Computed values

- Mn3WO6 (space group R-3, no. 148): r²SCAN+U convex hull distance ΔE_hull 14 meV atom⁻¹, density 6.18 g/cc
- RbThSe2F (space group P21/m, no. 11): r²SCAN+rVV10 convex hull distance ΔE_hull 38 meV atom⁻¹, atomization energy per atom 5.19 eV per atom, density 5.36 g/cc, formation energy per atom including spin-orbit coupling -2.496 eV per atom
- ytterbium(II) borohydride (Yb(BH4)2) (space group Fddd, no. 70): r²SCAN convex hull distance ΔE_hull 0.0 meV atom⁻¹, atomization energy per atom 3.39 eV per atom, density 3.37 g/cc, formation energy per atom including spin-orbit coupling -0.377 eV per atom
- C10H21NO7Zn (space group P-1, no. 2): r²SCAN+rVV10 convex hull distance ΔE_hull 129 meV atom⁻¹, atomization energy per atom 4.34 eV per atom, density 1.74 g/cc
- CdTe (space group P63/m): r²SCAN+rVV10 convex hull distance ΔE_hull 138 meV atom⁻¹, atomization energy per atom 2.30 eV per atom, density 4.70 g/cc, formation energy per atom including spin-orbit coupling -0.371 eV per atom [measured: CdTe (F-43m): cohesive energy = 2.06 eV per atom (heats of formation), density = 5.86 g/cm³ (300 K); CdTe (zincblende, F-43m): formation enthalpy = -22.1 kcal/mol, or -0.479 eV/atom]
- Na2LiBr3 (space group C2/m, no. 12): r²SCAN+rVV10 convex hull distance ΔE_hull 11 meV atom⁻¹, atomization energy per atom 3.16 eV per atom, density 3.40 g/cc
- KCoRhCl6 (space group C2, no. 5): r²SCAN+U+rVV10 convex hull distance ΔE_hull 25 meV atom⁻¹, density 3.01 g/cc
- Ti3SIBr6 (space group P3m1, no. 156): r²SCAN+U+rVV10 convex hull distance ΔE_hull 24 meV atom⁻¹, density 4.22 g/cc, formation energy per atom including spin-orbit coupling -1.353 eV per atom
- CdGa2TeO6 (space group C2/c): r²SCAN convex hull distance ΔE_hull 60 meV atom⁻¹, atomization energy per atom 4.21 eV per atom, density 6.02 g/cc, formation energy per atom including spin-orbit coupling -1.596 eV per atom
- ZnMn3O7 (space group R-3): r²SCAN+U+rVV10 convex hull distance ΔE_hull 31 meV atom⁻¹, density 4.91 g/cc
- C4H6F4O2 (space group P21/c, no. 14): r²SCAN+rVV10 convex hull distance ΔE_hull 243 meV atom⁻¹, atomization energy per atom 4.33 eV per atom, density 2.00 g/cc
- C8H10Br2N6Zn (space group P-1, no. 2): r²SCAN+rVV10 convex hull distance ΔE_hull 152 meV atom⁻¹, atomization energy per atom 4.59 eV per atom, density 2.20 g/cc
- Cs5RbI6 (space group C2/m, no. 12): r²SCAN+rVV10 convex hull distance ΔE_hull 36 meV atom⁻¹, atomization energy per atom 2.87 eV per atom, density 3.79 g/cc, formation energy per atom including spin-orbit coupling -1.738 eV per atom
- K2ScGaBr6 (space group R-3, no. 148): r²SCAN+rVV10 convex hull distance ΔE_hull 65 meV atom⁻¹, atomization energy per atom 3.46 eV per atom, density 3.42 g/cc
- C18H15IO2S (space group P21, no. 4): r²SCAN+rVV10 convex hull distance ΔE_hull 175 meV atom⁻¹, atomization energy per atom 5.07 eV per atom, density 1.81 g/cc, formation energy per atom including spin-orbit coupling -0.097 eV per atom
- AgCr(SO4)2 (space group C2/m, no. 12): r²SCAN+U convex hull distance ΔE_hull 0.0 meV atom⁻¹, density 3.91 g/cc
- Li6ZnO4 (space group P42/nmc): r²SCAN convex hull distance ΔE_hull 0.0 meV atom⁻¹, atomization energy per atom 3.97 eV per atom, density 2.92 g/cc
- Mn2Ti3Sn(PO4)6 (space group R3, no. 146): r²SCAN+U convex hull distance ΔE_hull 18 meV atom⁻¹, density 3.43 g/cc, formation energy per atom including spin-orbit coupling -2.640 eV per atom
- C21H15BiO6 (space group R3): r²SCAN+rVV10 convex hull distance ΔE_hull 173 meV atom⁻¹, atomization energy per atom 5.33 eV per atom, density 2.26 g/cc, formation energy per atom including spin-orbit coupling -0.286 eV per atom
- K2BaPuBr8 (space group P2/m, no. 10): r²SCAN+U convex hull distance ΔE_hull 83 meV atom⁻¹, density 3.75 g/cc
- osmium oxide tetrafluoride (OsOF4) (space group P212121, no. 19): r²SCAN+rVV10 convex hull distance ΔE_hull 60 meV atom⁻¹, atomization energy per atom 4.22 eV per atom, density 5.89 g/cc, formation energy per atom including spin-orbit coupling -1.735 eV per atom
- TlLa(SO3)2 (space group C2/c): r²SCAN convex hull distance ΔE_hull 100 meV atom⁻¹, atomization energy per atom 4.86 eV per atom, density 4.85 g/cc, formation energy per atom including spin-orbit coupling -1.942 eV per atom
- SrCaW2O8 (space group I-4m2): r²SCAN convex hull distance ΔE_hull 63 meV atom⁻¹, atomization energy per atom 6.37 eV per atom, density 5.39 g/cc, formation energy per atom including spin-orbit coupling -2.812 eV per atom
- C14H8Cu2N14 (space group P21/c, no. 14): r²SCAN+rVV10 convex hull distance ΔE_hull 336 meV atom⁻¹, atomization energy per atom 5.11 eV per atom, density 1.77 g/cc
- polonium dioxide (PoO2) (space group Fm-3m, no. 225): r²SCAN convex hull distance ΔE_hull 73 meV atom⁻¹, atomization energy per atom 3.63 eV per atom, density 9.87 g/cc, formation energy per atom including spin-orbit coupling -0.777 eV per atom [measured: density = 8.9 g/cm³ (cubic, 298 K), formation enthalpy = -60 kcal/mol (298 K)]
- TaRuSb (space group F-43m, no. 216): r²SCAN convex hull distance ΔE_hull 0.0 meV atom⁻¹, atomization energy per atom 6.06 eV per atom, density 11.51 g/cc, formation energy per atom including spin-orbit coupling -0.461 eV per atom
- Dy3NiGaS7 (space group P63, no. 173): r²SCAN (remark: 4f levels left out) convex hull distance ΔE_hull 1 meV atom⁻¹, density 5.75 g/cc, net magnetic moment excluding 4f moments 0.00 μB per formula unit
- K2U3O8(IO3)4 (space group P-1, no. 2): r²SCAN convex hull distance ΔE_hull 0.0 meV atom⁻¹, atomization energy per atom 4.54 eV per atom, density 5.54 g/cc, formation energy per atom including spin-orbit coupling -1.789 eV per atom
- Fr3KSe2 (space group P-4m2, no. 115): r²SCAN+rVV10 convex hull distance ΔE_hull 69 meV atom⁻¹, density 4.97 g/cc, formation energy per atom including spin-orbit coupling -1.204 eV per atom
- Rb2AgCoO4 (space group Amm2, no. 38): r²SCAN+U convex hull distance ΔE_hull 21 meV atom⁻¹, density 4.08 g/cc
- CsZnBr3 (space group C2/m, no. 12): r²SCAN+rVV10 convex hull distance ΔE_hull 0.0 meV atom⁻¹, atomization energy per atom 2.86 eV per atom, density 4.24 g/cc
- Tl2Ti(BO3)2 (space group R-3m, no. 166): r²SCAN+rVV10 convex hull distance ΔE_hull 13 meV atom⁻¹, atomization energy per atom 5.93 eV per atom, density 6.59 g/cc, formation energy per atom including spin-orbit coupling -2.323 eV per atom